DFT results

rhombohedral Ba2TiPoO6 in R-3
functional: DD-RSH-CAM with spin-orbit coupling
calculated bandgap energy: 3.1 eV

orthorhombic Hf2BN in Cmcm
functional: r2SCAN
mass per unit volume: 12.92 g/cc
energy above the convex hull of competing phases: 63 meV/atom
cohesive energy Ec: 7.27 eV atom⁻¹
electronic density of states at the Fermi level N(EF): 0.24 per eV per atom

rhombohedral Bi2GeTe4 in R-3m
functional: r2SCAN
high-frequency dielectric constant ε∞: 29.46

cubic Rb2LiRhI6 in Fm-3m
functional: r2SCAN
mass per unit volume: 4.68 g/cc
cohesive energy Ec: 2.64 eV atom⁻¹

trigonal PbGa2H2 in P-3m1
functional: PET-OMat-S (machine-learned potential)
remark: without LO-TO splitting
highest-frequency Γ mode without LO–TO splitting: 1279 cm^-1

cryolite-type Na3LuF6 in P21/c
functional: r2SCAN, of the electrons alone, at long wavelengths
index of refraction: 1.398
Δn: 0.012

tetragonal MoGeSi in P4/nmm
functional: PBEsol
average volume per atom: 14 Å3/atom

Cs3FeO4 in Fmm2
functional: r2SCAN+U
mass per unit volume: 4.70 g/cc
energy above the convex hull of competing phases: 48 meV/atom

(11-20) rhombohedral InAlO3 surface in R3c, 10.3 Å thick
functional: PBE+D3
surface EA: 4.9 eV

Sr in 700 nm of Ga21In15N36, doped to 1e17 cm⁻³
functional: VASP (PBE+U)
trap energy ET − EV: 0.7318 eV
open-circuit voltage Voc: 1.37 V

NiCoO(PO4) in C2/c
functional: r2SCAN
mass per unit volume: 4.69 g/cc
cohesive energy Ec: 5.12 eV atom⁻¹

tetragonal ordered SrTe0.5Se0.5 in P4/mmm
functional: PBEsol
average volume per atom: 33 Å3/atom